[r2SCAN] tetragonal N₅V₄ [I4/m]: volume = 9.0 Å3/atom
[r2SCAN] Mg3Ga2O6 [R3m], -0.8% biaxial strain in the (0001) plane: out-of-plane strain ε⊥ for the (0001) orientation = 0.602 %
[HSE06] ordered Hf₀.₅Zr₀.₅O₂ [Pc], Ta_Hf-Hᵢ, long-range-ordered alloy: binding energy for Ta_Hf⁺ + Hᵢ⁺ -> (Ta_Hf-Hᵢ)²⁺ (> 0 is attractive) = -0.12 eV, binding energy for Ta_Hf⁺ + Hᵢ⁻ -> (Ta_Hf-Hᵢ)⁰ (> 0 is attractive) = 0.36 eV, binding energy for Ta_Hf⁰ + Hᵢ⁻ -> (Ta_Hf-Hᵢ)⁻ (> 0 is attractive) = 0.25 eV, binding energy for Ta_Hf⁻ + Hᵢ⁻ -> (Ta_Hf-Hᵢ)²⁻ (> 0 is attractive) = 0.41 eV
[HSE06] cubic Co₅LiS₈ [F-43m]: calculated band-gap energy = 0.00 eV
[r2SCAN] NaYO2 [R-3m]: ΔE_hull = 10 meV atom⁻¹, cohesive energy per atom = 5.76 eV atom⁻¹, density ρ = 4.34 g/cm^3
[r2SCAN + spin-orbit coupling] α-SnSe [Pnma], electrons (remark: The undoped crystal's own electrons and holes change the coefficient by 10 μV/K or more up to 10¹⁸ per cm³ at 900 K, and the second set's often at heavier doping and lower temperature too. Those values hang on the gap, and on giving electrons and holes the same relaxation time. r2SCAN usually makes a gap too narrow. HSE06 gives these bands a gap of 1.01 eV): Seebeck coefficient (1e+18 cm⁻³ doping, 900 K) = -524 μV/K, Seebeck coefficient (1e+19 cm⁻³ doping, 900 K) = -422 μV/K, Seebeck coefficient (1e+20 cm⁻³ doping, 900 K) = -247 μV/K, Seebeck coefficient (1e+21 cm⁻³ doping, 900 K) = -102 μV/K
[r2SCAN+U] monoclinic Cs₂Mo₃O₁₉P₅ [P2₁/m]: cesium 5p occupation number per atom = 6.0, mean energy of the filled cesium 5p states measured from the valence band edge = -7.72 eV, molybdenum 4d occupation number per atom = 3.8, mean energy of the filled molybdenum 4d states measured from the valence band edge = -3.75 eV, phosphorus 3p occupation number per atom = 1.1, mean energy of the filled phosphorus 3p states measured from the valence band edge = -6.90 eV
[r2SCAN] monoclinic C₃Ge₃Nb₂Ti₄ [C2/c]: titanium 3d occupation number per atom = 2.9, EF-referenced center of mass of the occupied Ti 3d partial DOS = -2.77 eV, niobium 4d occupation number per atom = 4.1, EF-referenced center of mass of the occupied Nb 4d partial DOS = -3.42 eV, germanium 4s occupation number per atom = 1.4, EF-referenced center of mass of the occupied Ge 4s partial DOS = -8.93 eV
[r2SCAN+rVV10] orthorhombic LaTe₃ [Cmcm]: reflectivity at 450 nm = 27 %, reflectivity at 550 nm = 37 %, reflectivity at 633 nm = 63 %, reflectivity at 650 nm = 64 %
[SG4] cubic MgRh₂Ta [Fm-3m]: lowest q = 0 optical phonon frequency ν_opt (minus sign if imaginary) = 158.6 cm-1
[r2SCAN+U] triclinic KMnO₄P [P-1]: calculated direct gap Eg^dir = 3.74 eV
[r2SCAN] Sr7V4Te12O41 [P-1]: volume = 16.0 Å3/atom
[r2SCAN] tetragonal B₂Fe₅MnTa₂ [P4/mbm]: calculated band-gap energy = 0.00 eV
[r2SCAN] orthorhombic BaCaGaPt [Amm2]: enthalpy of formation = -0.72 eV atom⁻¹
[r2SCAN] Mg5TeSe4 [I-4m2]: enthalpy of formation = -1.37 eV atom⁻¹
[PBEsol] monoclinic ordered Cd₀.₂Hg₀.₆Zn₀.₂S [Cm], Hᵢ⁰, 30 atoms per supercell, pure elements as reference (remark: doubtful): formation energy E_f = 0.97 eV